Calculated properties

1. InAgNi [#216]: MS2 volume of the conventional unit cell 213.9 Å³, number of formula units Z 4, volume per atom 17.83 Å³
2. Al<sub>4</sub>CdSe<sub>7</sub> [#15]: SevenNet-0+D3(BJ) (machine-learned potential) volume of the conventional unit cell (Z = 4) 1224 Å³
3. w-aluminum nitride: PET-MAD-S 1.6 (machine-learned potential) volume of the conventional unit cell (4 atoms) 41.61 Å³, volume per atom 10.40 Å³
4. LiSi<sub>8</sub> [#187]: DFT (r2SCAN) volume of the conventional unit cell (Z = 1) 165.7 Å³
5. NiCu<sub>7</sub>Y<sub>24</sub>O<sub>48</sub> [#2]: r2SCAN+U volume of the conventional unit cell (80 atoms) 1030 Å³
6. SrGeN<sub>2</sub> [#122]: DFT (r2SCAN) volume of the conventional unit cell (Z = 4) 229.2 Å³
7. PdAl6 [P4/mmm]: hybrid DFT (HSE06) volume of the conventional unit cell 118.4 Å³, number of formula units Z 1
8. Al3GaPAs2Sb [P1]: DFT-PBEsol volume of the conventional unit cell 188.5 Å³, number of formula units Z 1
9. spinel Rh<sub>2</sub>CuS<sub>4</sub> [#227]: r2SCAN0 volume of the conventional unit cell 932.4 Å³, number of formula units Z 8
10. Mg3WO6 [P21/c]: DFT (r2SCAN) volume of the conventional unit cell 203.2 Å³, number of formula units Z 2, volume per atom 10.16 Å³
11. CoP (cobalt monophosphide) [#62]: B3LYP volume of the conventional unit cell (8 atoms) 94.00 Å³
12. Sr2IrIn8 [P4/mmm]: DFT (r2SCAN) volume of the conventional unit cell 282.5 Å³, number of formula units Z 1
13. Cu<sub>3</sub>Al [#25]: PET-OMat-S (machine-learned potential) volume of the conventional unit cell (4 atoms) 49.86 Å³
14. ordered Mg<sub>0.25</sub>Zn<sub>0.75</sub>S [#160]: SevenNet-0 (machine-learned potential) volume of the conventional unit cell (hexagonal axes, 24 atoms) 502.0 Å³
15. Bi<sub>4</sub>SeTe<sub>5</sub> [#8]: PBE+D3(BJ) volume of the conventional unit cell 636.9 Å³, number of formula units Z 2
16. Au2Ga2SSe3 [C2]: DFT (r2SCAN) (remark: doubtful: this method may have relaxed the cell to another structure than the given one) volume of the conventional unit cell 383.8 Å³, number of formula units Z 2
17. ordered In<sub>0.5</sub>Ga<sub>0.5</sub>As<sub>0.5</sub>Sb<sub>0.5</sub> [#8]: PET-MAD-S 1.6 (machine-learned potential) volume of the conventional unit cell (16 atoms) 459.4 Å³, volume per atom 28.71 Å³
18. Al<sub>5</sub>GaSbAs<sub>5</sub> [#25]: rMS-RPBEl volume of the conventional unit cell (12 atoms) 293.3 Å³
19. HfTi3Si4 [Pmmm]: DFT-PBE volume of the conventional unit cell 122.9 Å³, number of formula units Z 1, volume per atom 15.36 Å³
20. Pd<sub>5</sub>CaGe [#123]: DFT (r2SCAN) volume of the conventional unit cell 117.5 Å³, number of atoms in the cell 7, volume per atom 16.79 Å³
21. Ga<sub>2</sub>AuLa<sub>3</sub> [#123]: DFT-PBEsol volume of the conventional unit cell 153.1 Å³, number of atoms in the cell 6
22. 1T-tantalum diselenide: DFT (r2SCAN) volume of the conventional unit cell 69.72 Å³, number of formula units Z 1
23. Mn<sub>6</sub>P<sub>2</sub>Te<sub>3</sub> [#67]: r2SCAN+rVV10 volume of the conventional unit cell 1016 Å³, number of atoms in the cell 44, volume per atom 23.10 Å³
24. RhAgSrF<sub>6</sub> [#149]: DFT (r2SCAN) volume of the conventional unit cell (Z = 1) 143.2 Å³, volume per atom 15.91 Å³
25. Mg2CdZn2Se5 [Imm2]: r2SCAN+rVV10 volume of the conventional unit cell (20 atoms) 499.6 Å³
26. Hg<sub>5</sub>Mg<sub>4</sub>Ba [#166]: r2SCAN+rVV10 volume of the conventional unit cell (hexagonal axes, Z = 3) 721.8 Å³
27. ZnCdAg<sub>2</sub> [#123]: DFT (r2SCAN) volume of the conventional unit cell 68.32 Å³, number of formula units Z 1, volume per atom 17.08 Å³
28. RhCo<sub>4</sub>Ir<sub>3</sub> [#99]: DFT (r2SCAN) volume of the conventional unit cell (8 atoms) 101.1 Å³
29. normal spinel magnesium aluminate: r2SCAN+D3(BJ)-ATM volume of the conventional unit cell (56 atoms) 524.9 Å³, volume per atom 9.374 Å³
30. Sn5Si4Ge [Cm]: GFN1-xTB (tight binding) volume of the conventional unit cell 544.2 Å³, number of atoms in the cell 20
31. SrRuPF [P4/nmm]: PET-MAD-S 1.6 (machine-learned potential) volume of the conventional unit cell 139.6 Å³, number of atoms in the cell 8
32. ordered In<sub>0.5</sub>Ga<sub>0.5</sub>BP<sub>2</sub> [#1]: MACE-MPA-0 (machine-learned potential) volume of the conventional unit cell 403.4 Å³, number of atoms in the cell 24